Simulation summary

Calculations on Ga7 In1 Li8 Te16 (P2, no. 3) with r²SCAN+rVV10 yield a total spin moment of 0.00 μB/formula unit. With PBE+U, we obtain for Li4MnVO6 (C2/c) (remark: another spin order may be lower) a magnetic moment of 4.00 μB/formula unit.